DFT results

Crystal  Symmetry  Method  Remark  Result
CuCrHfSe4  Imma  r2SCAN meta-GGA  without scattering by spins  lattice thermal conductivity along a at 300 K by the Boltzmann equation in r2SCAN 4.71 W/(m K); lattice thermal conductivity along b at 300 K by the Boltzmann equation in r2SCAN 4.46 W/(m K); lattice thermal conductivity along c at 300 K by the Boltzmann equation in r2SCAN 3.60 W/(m K); mean lattice thermal conductivity with one isotope of each element at 300 K by the Boltzmann equation in r2SCAN 4.28 W/(m K); lattice thermal conductivity in its best direction at 300 K by the Boltzmann equation in r2SCAN 4.71 W/(m K)
BaAl2Ti2O8  P-3  r2SCAN meta-GGA  -  lattice thermal conductivity along a at 300 K by the Boltzmann equation in r2SCAN 4.36 W/(m K); lattice thermal conductivity along b at 300 K by the Boltzmann equation in r2SCAN 4.36 W/(m K); lattice thermal conductivity along c at 300 K by the Boltzmann equation in r2SCAN 2.41 W/(m K); free path beyond which half of the heat is carried at 300 K by the Boltzmann equation in r2SCAN 8.5 nm; mean lattice thermal conductivity with one isotope of each element at 300 K by the Boltzmann equation in r2SCAN 3.72 W/(m K); share of the heat-carrying phonons' scattering that is by four-phonon collisions at 300 K by the Boltzmann equation in r2SCAN 10.1 %
CaZn2Ge2  P4/nmm  r2SCAN meta-GGA  -  states at the Fermi level 0.20 per eV per atom
cubic BaZrO3  Pm-3m  HSEsol  -  highest phonon at Γ with LO-TO splitting 717 cm⁻¹
SrPtGeO6  P-31c  r2SCAN meta-GGA  -  electrons per atom (filled shells, Pt 5d) 7.1; band centre from the valence band top (filled shells, Pt 5d) -4.89 eV; electrons per atom (filled shells, Ge 4s) 0.6; band centre from the valence band top (filled shells, Ge 4s) -7.37 eV; electrons per atom (filled shells, Ge 4p) 0.9; band centre from the valence band top (filled shells, Ge 4p) -4.78 eV
KCaAl2F9  C222_1  r2SCAN + spin-orbit coupling  -  valence spin splitting 0.00 meV; conduction spin splitting 0.00 meV
Ca3PbF8  Pm-3m  r2SCAN meta-GGA  -  lowest optical phonon at the zone centre (negative if imaginary) 106.0 cm⁻¹; mean electronic relative permittivity 2.453; long-wavelength refractive index (mean over directions) 1.566; birefringence (extraordinary less ordinary index) 0.000
BiSbTe2I2  Pm  rVV10  -  lowest optical phonon at the zone centre (negative if imaginary) 44.83 cm⁻¹